crystal & space group & system & theory & remark & result \\
\hline
ordered Hg$_{0.25}$Zn$_{0.75}$S & Pmn2$_1$, no. 31 & - & DFT (r2SCAN) & signs depend on the cell's orientation & Pockels tensor component r$_{33}$ -3.93 pm/V; Pockels tensor component r$_{13}$ 2.22 pm/V; Pockels tensor component r$_{51}$ 2.03 pm/V; Pockels tensor component r$_{23}$ 1.94 pm/V; Pockels tensor component r$_{42}$ 1.80 pm/V \\
Mn$_6$ZrSi$_6$ & P6/mmm, no. 191 & double counting: fixed, bands: pbesol, kelvin: 600 & PBEsol+DMFT at 600 K with a fixed double counting, paramagnetic & - & E$_g$ (DMFT, paramagnetic) 0.0 eV; DMFT mass enhancement 3.12; Sommerfeld coefficient γ per formula unit from DMFT 154.2 mJ/(mol K²); maximum single-axis long-lived local moment of the paramagnetic phase from DMFT 1.37 μ_B; maximum root-mean-square z component of the instantaneous local moment in DMFT 2.31 μ_B \\